Calculated properties

compound & symmetry & theory & lowest optical phonon frequency at Γ (imaginary shown as negative) [1/cm] \\
\hline
MgPtSn & F-43m & GGA-PBEsol & 145.8 \\